Computed values

With hybrid DFT (HSE06), we obtain for LaFe$_2$Si$_2$ (I4/mmm) a unit cell volume of 160.5 Å³, a number of atoms in the cell of 10 and a volume per atom of 16.05 Å³.
Calculations on VRh3Ga2 (P4/mmm) with DFT (r2SCAN) yield a volume of the conventional unit cell of 80.97 Å³ and a number of atoms in the cell of 6.
Calculations on Sc$_6$OsBi$_2$ (P-62m) with DFT (r2SCAN) yield a unit cell volume (Z = 1) of 209.7 Å³.
Calculations on silver orthothiophosphate (Cm) with r²SCAN+rVV10 yield a unit cell volume (Z = 2) of 334.6 Å³.
With AM05, we obtain for Hg$_3$SeTe$_2$ (P-3m1) a cell volume V (6 atoms) of 150.9 Å³ and a volume per atom of 25.14 Å³.
Calculations on Cs$_2$HgO$_2$ (I4/mmm) with DFT (PBE) yield a cell volume (Z = 2) of 301.6 Å³ and a volume per atom of 30.16 Å³.
With PET-OMat-S (machine-learned potential), we obtain for TiNiAs (P6$_3$/mmc) a cell volume V (6 atoms) of 83.55 Å³.
With DFT (PBEsol), we obtain for BaSrMgB$_2$O$_6$ (Cm) a cell volume V of 259.6 Å³, a number of atoms in the cell of 22 and a volume per atom of 11.80 Å³.
With r²SCAN+rVV10, we obtain for BaFe2S3 (Cmcm) a conventional cell volume of 525.1 Å³ and a number of formula units Z of 4.
With DFT (LDA), we obtain for HfSSe (P3m1) a unit cell volume (Z = 1) of 66.13 Å³.
With DFT (r2SCAN), we obtain for MnFe4Co2Al (Pmma) a volume of the conventional unit cell (Z = 2) of 192.3 Å³.
Calculations on Ta$_5$Pt$_3$ (Cmmm) with DFT (PBEsol) yield a volume of the conventional unit cell of 263.4 Å³, a number of formula units Z of 2 and a volume per atom of 16.46 Å³.
With DFT (r2SCAN), we obtain for Mg$_5$Ni$_6$Sn (Cmmm) a cell volume V (24 atoms) of 335.0 Å³.
With PBE+D3(BJ), we obtain for AsP (Cmc2$_1$) a cell volume (Z = 4) of 157.4 Å³.
With r²SCAN+D3(BJ), we obtain for InPbTe (C2/m) a unit cell volume of 453.0 Å³ and a number of atoms in the cell of 12.
With DFT (PBEsol), we obtain for Al7As3P4 (R3m) a conventional cell volume (hexagonal axes, 42 atoms) of 902.6 Å³.
Calculations on Mg$_4$LaY (F-43m) with DFT (PBEsol) yield a unit-cell volume (Z = 4) of 630.3 Å³ and a volume per atom of 26.26 Å³.
Calculations on Mg$_3$Mn$_2$N$_4$ (C2/c) with DFT (r2SCAN) yield a unit cell volume of 389.5 Å³ and a number of formula units Z of 4.
With PET-OMat-S (machine-learned potential), we obtain for KInTe$_2$ (I-4m2) a volume of the conventional unit cell of 304.1 Å³ and a number of formula units Z of 2.
With DFT (r2SCAN), we obtain for Mo16Ni31Os (Fmm2) a unit-cell volume of 2327 Å³, a number of atoms in the cell of 192 and a volume per atom of 12.12 Å³.
With DFT (r2SCAN), we obtain for Al$_2$AsSb (P3m1) a unit cell volume (4 atoms) of 104.4 Å³.
With r²SCAN+rVV10, we obtain for Pt2Cu7 (P-31m) a unit-cell volume (9 atoms) of 111.4 Å³.
Calculations on rhodium monosilicide (Pm-3m) with DFT (PBEsol) yield a conventional cell volume of 25.58 Å³, a number of formula units Z of 1 and a volume per atom of 12.79 Å³.
Calculations on CuGeSb$_2$Te$_5$ (P3m1) with rev-vdW-DF2 yield a volume of the conventional unit cell (Z = 1) of 253.4 Å³.
With DFT (r2SCAN), we obtain for BiFeS (P2$_1$/c) a conventional cell volume (12 atoms) of 242.0 Å³ and a volume per atom of 20.17 Å³.
With MACE-MPA-0 (machine-learned potential), we obtain for HfTiSn$_2$O$_8$ (I-42m) a unit cell volume of 273.2 Å³ and a number of formula units Z of 2.
Calculations on MoPt6Zn (P4/mmm) with r²SCAN+rVV10 yield a volume of the unit cell (8 atoms) of 118.8 Å³.
Calculations on InAl$_2$AsP$_2$ (P3m1) with DFT (LDA) yield a unit-cell volume of 134.1 Å³, a number of formula units Z of 1 and a volume per atom of 22.34 Å³.
Calculations on LaPdSb (P6$_3$mc) with r²SCAN+rVV10 yield a cell volume of 150.7 Å³ and a number of atoms in the cell of 6.
Calculations on HfTi$_2$V$_3$N$_6$ (C2/m) with GFN1-xTB (tight binding) (remark: doubtful: it relaxed to a cell whose proportions differ from the given one's by over 8%) yield a unit cell volume of 204.0 Å³ and a number of atoms in the cell of 24.
With DFT (r2SCAN), we obtain for Ba3Pb5S8 (R-3m) a volume of the conventional unit cell (hexagonal axes, 48 atoms) of 1394 Å³.
With DFT (PBEsol), we obtain for indium(II) sulfide (I4/mmm) a unit-cell volume (8 atoms) of 173.5 Å³ and a volume per atom of 21.68 Å³.